Calculated properties

At the r2SCAN meta-GGA level, La3 Pd12 Ta1 (space group #123) shows a unit-cell volume (16 atoms) of 282.6 Å³ and a volume per atom of 17.66 Å³. According to rVV10, C16H10HgN4O2 (space group P-1) has a unit cell volume (Z = 1) of 339.7 Å³ and a volume per atom of 10.29 Å³. According to DFT-LDA, 211 MAX phase Ta<sub>2</sub>AlC has a cell volume (8 atoms) of 111.4 Å³ and a volume per atom of 13.92 Å³. According to r2SCAN meta-GGA, Dy1 P1 Pt1 (space group #187) has a volume of the unit cell (Z = 1) of 56.64 Å³. At the PET-OMAD-S+D3(BJ) (machine-learned potential) level, ZnGaAlSe2TeS (space group P1) shows a unit-cell volume of 488.4 Å³ and a number of atoms in the cell of 21. At the r2SCAN meta-GGA level, Ba1 Ge1 Ni2 (space group #194) shows a unit cell volume (Z = 2) of 164.0 Å³. According to MACE-MPA-0 (machine-learned potential), Ru2Co4InAl (space group R-3m) has a unit-cell volume (hexagonal axes) of 316.6 Å³ and a number of formula units Z of 3. According to GFN1-xTB (tight binding), CuAu-ordered Ga2PAs (space group P-4m2) has a unit cell volume of 92.69 Å³ and a number of formula units Z of 1. At the r²SCANh level, Hf1 N2 Pb2 Sc2 (space group #164) shows a cell volume V (7 atoms) of 126.7 Å³. According to r2SCAN meta-GGA, Ta<sub>4</sub>AlC<sub>3</sub> MAX phase has a volume of the unit cell (Z = 2) of 204.2 Å³. At the rev-vdW-DF2 level, Ce1 Pt1 (space group #63) shows a unit cell volume of 185.8 Å³, a number of atoms in the cell of 8 and a volume per atom of 23.22 Å³. According to MEAM (force field), C1 Si1 (space group #166) has a cell volume V (hexagonal axes, Z = 6) of 117.6 Å³.